Computed values

Compound, Space group, Case, Functional, Result
tetragonal SnO2(100)/orthorhombic ZrGeTe4(010) junction, -, -, r2SCAN+rVV10 with HSE06 band edges, valence band lineup (SnO2 measured from ZrGeTe4) -3.16 eV; conduction band lineup (SnO2 measured from ZrGeTe4) -0.94 eV
Sc4Ag2MgAl, "R-3m, no. 166", +1.5% [11-20] uniaxial strain, r2SCAN, c 23.99 Å; ρ 4.454 g cm⁻³; average nearest-neighbour interatomic distance 2.930 Å; shortest Ag–X distance (X in the first shell) 2.907 Å; distance from silver to the furthest atom in its first coordination sphere 3.579 Å; average lateral strain -0.437 %
BaLa2Ta2N6, "I4/mmm, no. 139", T = 600 K, r2SCAN, frequency at 50% cumulative lattice thermal conductivity for 100 nm grains 103 1/cm; frequency at 90% cumulative lattice thermal conductivity for 100 nm grains 477 1/cm
"cubic GaSb(110) on a t-HfO2(100) substrate, coincidence cell 3", -, -, r2SCAN+rVV10, separation work 0.602 J m⁻²; shortest distance across the interface 1.82 Å; interfacial dipole 1.21 eV